Calculated properties

r2SCAN run on Ca5VP4 (P1) finished: cell volume (Z = 2) = 488.2 Å³
HSE06 run on AlGaV2O8 (C2/m) finished: cell volume = 267.6 Å³, number of atoms in the cell = 24
HSE06 run on cubic ZnO2 finished: cell volume = 116.5 Å³, number of atoms in the cell = 12
r²SCAN+D3(BJ) run on CdSnSeTe (R3m) finished: cell volume (hexagonal axes) = 400.5 Å³, number of atoms in the cell = 12